Simulation summary

We ran LDA on cubic Sr$_6$N$_2$BiSb in Fm-3m and found that its volume of the conventional unit cell (40 atoms) is 1055 Å³.
We ran r2SCAN+SOC on trigonal Al$_8$P$_4$As$_3$Sb in P3m1 and found that its volume of the unit cell is 358.7 Å³ and its number of formula units Z is 1.
When monoclinic TiV$_2$CN$_2$ in Cm is calculated with HSEsol, the cell volume V (Z = 2) is 105.6 Å³.
When orthorhombic Mg$_3$ZnF$_8$ in Cmmm is calculated with PBEsol, the unit cell volume (24 atoms) is 266.1 Å³ and the volume per atom is 11.09 Å³.
We ran PBE on monoclinic indium orthotantalate and found that its unit cell volume is 149.8 Å³ and its number of formula units Z is 2.
When zinc-blende aluminium antimonide is calculated with optB86b-vdW, the volume of the unit cell (8 atoms) is 238.4 Å³.
When orthorhombic indium titanate in Pnma is calculated with r2SCAN+rVV10, the unit cell volume is 377.6 Å³ and the number of atoms in the cell is 32.
When orthorhombic Ni$_3$GeSe$_4$ in Amm2 is calculated with r2SCAN, the unit cell volume (Z = 2) is 315.7 Å³.
When rhombohedral NaCr$_2$O$_3$ in R-3m is calculated with r2SCAN, the unit cell volume (hexagonal axes, Z = 6) is 378.4 Å³.
We ran HSEsol on BeIn15As15Se in Cm and found that its volume of the unit cell (64 atoms) is 1722 Å³.
When rhombohedral Na$_3$CoCl$_6$ in R-3 is calculated with r2SCAN+U, the volume of the conventional unit cell (hexagonal axes, 30 atoms) is 722.4 Å³.
We ran PBEsol on CoNi2In2 in P3m1 and found that its unit-cell volume (5 atoms) is 76.06 Å³ and its volume per atom is 15.21 Å³.